First-principles data

| Formula | Space group | Method | Nearest-neighbour bond length d(Pd–Ga) [Å] | Nearest-neighbour bond length d(Sr–Pd) [Å] |
|---|---|---|---|---|
| SrPd$_9$Ga$_3$ | C2/m | r2SCAN | 2.51 | 3.11 |